{"compound": "Ca1 Mn1 N4 Ta2", "space_group": "Cmcm", "method": "r2SCAN meta-GGA", "maximum spin moment within an atomic sphere [μB]": 2.52}
{"compound": "Hg2 S5 Zn3", "space_group": "R3m", "method": "DFT (PBEsol)", "C13 [GPa]": 48.65, "C33 [GPa]": 132.0, "C44 [GPa]": 21.18, "Poisson's ratio (Voigt–Reuss–Hill average)": 0.342, "longitudinal sound velocity vl (polycrystalline) [km s⁻¹]": 4.152, "shear sound speed (polycrystalline) [km s⁻¹]": 2.033}
{"compound": "Pd2 Ta1", "space_group": "Immm", "method": "HISS", "remark": "without LO-TO splitting", "maximum zone-center phonon frequency (no LO-TO splitting) [cm^-1]": 217}
{"compound": "Al5 Ir6 Zr1", "space_group": "Cmmm", "method": "r2SCAN meta-GGA", "compression modulus [GPa]": 239}